{"formula": "Fe4Co3Pt", "sg": "Cmmm", "xc": "WC", "remark": "another spin order may be lower", "total spin moment per formula unit [μB]": 17.04}
{"formula": "Ca3Bi2Ge3O12", "sg": "Ia-3d", "xc": "r2SCAN", "total spin moment per formula unit [μB]": 0.00}
{"formula": "Fe11Ni", "sg": "P-6m2", "xc": "r2SCAN", "remark": "another spin order may be lower", "total spin moment per formula unit [μB]": 30.35}
{"formula": "LaTeCl", "sg": "Pnma", "xc": "PBE", "total spin moment per formula unit [μB]": 0.00}
{"formula": "TbRhIn", "sg": "P-62m", "xc": "r2SCAN", "remark": "4f moments left out", "total spin moment per formula unit [μB]": 0.00}
{"formula": "MnPt2Al", "sg": "Cmmm", "xc": "r2SCAN", "remark": "not the ground state", "total spin moment per formula unit [μB]": 4.44}
{"formula": "Fe8Zn", "sg": "I4/mmm", "xc": "r2SCAN", "total spin moment per formula unit [μB]": 21.07}
{"formula": "ScOsGe", "sg": "P-62m", "xc": "r2SCAN", "total spin moment per formula unit [μB]": 0.00}
{"formula": "Sr2Cu2Cr2TeS5", "sg": "Pm", "xc": "r2SCAN", "remark": "another spin order may be lower", "total spin moment per formula unit [μB]": 6.0}
{"formula": "Pd5Pt3As2Te14", "sg": "P-3m1", "xc": "r2SCAN", "total spin moment per formula unit [μB]": 0.00}
{"formula": "Ni3Ga2Al", "sg": "P-3m1", "xc": "r2SCAN", "total spin moment per formula unit [μB]": 0.00}
{"formula": "TiW", "sg": "Cmmm", "xc": "r2SCAN", "remark": "the magnetic order is undecided", "total spin moment per formula unit [μB]": 0.1}
{"formula": "Ag2I3Br", "sg": "P2_1/m", "xc": "rev-vdW-DF2", "total spin moment per formula unit [μB]": 0.00}
{"formula": "Mo4B", "sg": "P42/mnm", "xc": "r2SCAN", "total spin moment per formula unit [μB]": 0.00}
{"formula": "CrMn2Pt", "sg": "Fm-3m", "xc": "vdW-DF-C09", "remark": "doubtful; another spin order may be lower", "total spin moment per formula unit [μB]": 4.81}
{"formula": "Mn2GaC MAX phase", "sg": "P6_3/mmc", "xc": "r2SCAN", "remark": "other calculations of this phase find no net moment", "total spin moment per formula unit [μB]": 4.89}